Simulation summary

formula; space group; functional; remark; result
Mg1 S1 Se1 Sn1; #186; r²SCAN+rVV10; -; cell volume V (Z = 2) 211.8 Å³
Zr2Cr4Fe3C3; C2/c; DFT-r2SCAN; -; "conventional cell volume 571.7 Å³; number of atoms in the cell 48"
Si1 Zr2; #189; DFT-PBEsol; -; "conventional cell volume (9 atoms) 173.4 Å³; volume per atom 19.27 Å³"
Ba7 Ga4 Ge9; #42; DFT-r2SCAN; -; "unit cell volume 2300 Å³; number of formula units Z 4"
Hf1 Mo1 N2; #174; DFT-PBE; -; "volume of the conventional unit cell 139.7 Å³; number of formula units Z 3"
As1 Au14 Sn1; #38; DFT-r2SCAN; -; "unit cell volume 575.7 Å³; number of formula units Z 2"
O6 Si2 Sn1; #5; rigid-ion Morse (force field); doubtful: it relaxed to a cell whose proportions differ from the given one's by over 8%; "volume of the conventional unit cell 266.7 Å³; number of formula units Z 2"
rutile-type TaO2; -; DFT-PBEsol; -; "unit cell volume 70.06 Å³; number of formula units Z 2; volume per atom 11.68 Å³"
In3 Mg1; #139; DFT-r2SCAN; -; unit cell volume (8 atoms) 194.5 Å³
MgMn2O8; P-3m1; HSE06+D3; doubtful: it relaxed to a cell whose proportions differ from the given one's by over 8%; unit cell volume (11 atoms) 162.8 Å³
rock-salt ZrN; Fm-3m; DFT-HSE06; -; unit cell volume (Z = 4) 94.91 Å³
In2 N7 Sc2 Y3; #166; DFT-r2SCAN; -; unit cell volume (hexagonal axes, Z = 3) 550.8 Å³
Ni1 O6 Ta1 Ti1; #102; r²SCAN+U; -; "conventional cell volume 191.0 Å³; number of formula units Z 2"
Hf3NiPt2InSnSb; Imm2; DFT-PBEsol; -; "unit-cell volume (Z = 2) 363.2 Å³; volume per atom 20.18 Å³"
TaWGe; P3m1; PET-OMAD-S (machine-learned potential); -; cell volume V (3 atoms) 50.86 Å³
Co1 Hf1 Mn3 Sc1; #8; DFT-r2SCAN; -; cell volume (Z = 2) 180.8 Å³